Calculated properties

| Compound | Space group | Functional | Remark | Result |
|---|---|---|---|---|
| LiNaBi2Se4 | P2/m | PET-OMat-S (machine-learned potential) | - | cell volume V 209.9 Å³; number of atoms in the cell 8 |
| AlAs₂Ga₂InP₂ | Pm | WC | - | unit cell volume 182.9 Å³; number of atoms in the cell 8 |
| Al₆Ir₅Pd | Cmmm | r2SCAN | - | unit cell volume (24 atoms) 325.2 Å³; volume per atom 13.55 Å³ |
| Na₂Se₄SnZr | P2/m | PET-OMAD-S (machine-learned potential) | - | volume of the unit cell (Z = 1) 194.8 Å³; volume per atom 24.35 Å³ |
| CSi2 | P2/m | PET-MAD-S 1.6 (machine-learned potential) | - | cell volume V 153.3 Å³; number of formula units Z 4; volume per atom 12.78 Å³ |
| BaO₆SrTiZr | Pmm2 | rigid-ion Morse (force field) | doubtful | unit cell volume 134.9 Å³; number of formula units Z 1 |
| GeS₂Sn | R-3m | LDA | - | volume of the unit cell (hexagonal axes) 253.1 Å³; number of formula units Z 3 |
| C₆VZr₅ | C2/m | r2SCAN | - | unit cell volume 297.4 Å³; number of atoms in the cell 24 |
| Ge₂RhSc | Pnma | r2SCAN | - | unit-cell volume 265.3 Å³; number of formula units Z 4; volume per atom 16.58 Å³ |
| LaCd3P3 | P63/mmc | r2SCAN | - | unit cell volume (14 atoms) 341.5 Å³ |
| HfNbS₂Te₂ | P2/m | rVV10 | - | cell volume V (6 atoms) 151.5 Å³ |
| BiIn | F-43m | r2SCAN+rVV10 | - | volume of the conventional unit cell (8 atoms) 302.7 Å³ |
| B₂MgO₆Ti | R-3 | PBE | - | unit cell volume (hexagonal axes) 285.7 Å³; number of atoms in the cell 30; volume per atom 9.524 Å³ |
| BiSbSc₃Te | C2/c | LDA | - | cell volume V (24 atoms) 582.8 Å³; volume per atom 24.28 Å³ |
| Al₂CsLiZn₁₂ | P-62m | r2SCAN+rVV10 | - | unit cell volume 287.4 Å³; number of atoms in the cell 16; volume per atom 17.96 Å³ |
| GeO₈SnTi₂ | P3 | SevenNet-0 (machine-learned potential) | - | unit cell volume 285.5 Å³; number of formula units Z 1 |